Computed values

r2SCAN gives PbRbCsBrI$_{3}$ (Imm2) (remark: doubtful: the cell and its end members may not have kept one structure) a ΔE$_{mix}$ vs. Immm Cs$_{2}$PbBrI$_{3}$ and Immm Rb$_{2}$PbBrI$_{3}$ of 0.484 meV/atom.